Calculated properties

orthorhombic O$_3$SnSr (space group Imma), antimony-for-tin substitution, growth conditions most conducive to defect formation / r2SCAN with HSE06 band edges (remark: further charges may be stable; The perfect crystal gains by a distortion that a defect or a carrier set off in another calculation, so it is probably unstable at 0 K, and these numbers are for the undistorted form) / formation energy with Fermi level at valence band top (charge +1): -2.99 eV
tetragonal AgAsGa$_2$Se$_2$ (space group I$\bar{4}$m2), gadolinium-for-silver substitution, growth conditions most conducive to defect formation / r2SCAN+rVV10 with HSE06 band edges (remark: further charges may be stable) / formation energy with Fermi level at valence band top (charge 0): 2.56 eV
monoclinic C$_{12}$H$_{16}$CaK$_2$N$_{12}$O$_{16}$ (space group C2/m), nitrogen-on-oxygen antisite defect, 8j site, fractional coordinates 0.2, 0.15, 0.68, in equilibrium with the competing phases the host would decompose into / r2SCAN+rVV10 with HSE06 band edges / formation energy with Fermi level at valence band top (charge 0): 2.02 eV / formation energy with Fermi level at valence band top (charge -1): 4.33 eV
monoclinic Cu$_2$HfTe$_3$ (space group C2/m), tellurium-site vacancy, most favourable growth environment for this defect, position 4i, (x, y, z) = (0.42, 0, 0.64) / r2SCAN with HSE06 band edges / formation energy with Fermi level at valence band top (charge +2): 2.27 eV / formation energy with Fermi level at valence band top (charge +1): 2.66 eV / formation energy with Fermi level at valence band top (charge 0): 2.83 eV / formation energy with Fermi level at valence band top (charge -1): 3.80 eV
orthorhombic Cl$_{19}$LiNb$_6$ (space group Pmma), fluorine-for-chlorine substitution, Wyckoff position 2f (0.25, 0.5, 0.58), growth conditions most favorable for the defect / r2SCAN+rVV10 with HSE06 band edges / formation energy with Fermi level at valence band top (charge 0): 0.56 eV
tetragonal Ag$_2$MgS$_4$Si (space group I$\bar{4}$), aluminum-for-silicon substitution, growth conditions most conducive to defect formation / r2SCAN with HSE06 band edges / formation energy with Fermi level at valence band top (charge 0): 1.37 eV / formation energy with Fermi level at valence band top (charge -1): 1.66 eV
bridgmanite (MgO$_3$Si) (space group Pnma), magnesium interstitial, growth conditions most conducive to defect formation / r2SCAN with HSE06 band edges (remark: further charges may be stable) / formation energy with Fermi level at valence band top (charge +2): -1.25 eV / formation energy with Fermi level at valence band top (charge +1): 4.27 eV
monoclinic Bi$_{10}$Mo$_3$O$_{24}$ (space group C2), tin-for-bismuth substitution, 4c site at fractional coordinates (0.24, 0.48, 0.81), growth optimized for forming this defect / r2SCAN with HSE06 band edges / formation energy with Fermi level at valence band top (charge 0): 1.87 eV / formation energy with Fermi level at valence band top (charge -1): 3.52 eV
orthorhombic K$_2$O$_3$Ti (space group Cmcm), chlorine-for-oxygen substitution, 4c site at fractional coordinates (0, 0.84, 0.25), growth optimized for forming this defect / r2SCAN with HSE06 band edges / formation energy with Fermi level at valence band top (charge 0): 2.19 eV / formation energy with Fermi level at valence band top (charge -1): 7.29 eV
beta-CdP$_2$, nitrogen-for-phosphorus substitution, Wyckoff site 8b, x = 0.02, y = 0.02, z = 0.63, growth conditions minimizing the defect formation energy / r2SCAN with HSE06 band edges / formation energy with Fermi level at valence band top (charge +1): 1.69 eV / formation energy with Fermi level at valence band top (charge 0): 1.80 eV / formation energy with Fermi level at valence band top (charge -1): 4.05 eV / formation energy with Fermi level at valence band top (charge -2): 6.16 eV
monoclinic O$_5$SiSrTi (space group C2/c), titanium-on-strontium antisite defect, growth conditions most conducive to defect formation / r2SCAN with HSE06 band edges (remark: further charges may be stable) / formation energy with Fermi level at valence band top (charge +2): -5.43 eV / formation energy with Fermi level at valence band top (charge +1): -2.60 eV / formation energy with Fermi level at valence band top (charge 0): 1.89 eV
Ag2Ti4O9 (space group C2/m), Ag vacancy, site 4i at 0.02 0 0.38, in equilibrium with the phases into which the crystal would decompose / r2SCAN with HSE06 band edges (remark: further charges may be stable) / formation energy with Fermi level at valence band top (charge 0): 0.68 eV / formation energy with Fermi level at valence band top (charge -1): 1.44 eV